Calculated properties

Task: estimate the at 0 K, r²SCAN+rVV10 result for wurtzite MgTe.
Answer: maximum rij^S 0.65 pm/V, n³r^S in the optimum orientation 7.3 pm/V and maximum ratio of clamped n³r to the dielectric constant in the field direction 0.97 pm/V